Calculated properties

When NaMgAs (space group #129) is calculated with LAK, the calculated VBM–CBM gap is 2.06 eV.